Simulation summary

Formula, Symmetry, Functional, Crystallographic density D_x [g/cc], Cohesive energy [eV per atom]
YAuTe2, P-421m, r²SCAN+rVV10, 7.91, 4.28